Calculated properties

We ran HSE06 on C on O's site next to W on Hf's site in monoclinic HfO2 in P21/c (remark: the host may rearrange around C_O–W_Hf(+7); C_O–W_Hf(+7) may not be converged; C_O–W_Hf can rearrange into a lower defect) and found that its metastable transition level ε(7+/6+) measured from the VBM is 1.77 eV and its metastable transition level ε(7+/6+) measured down from the CBM is 3.92 eV.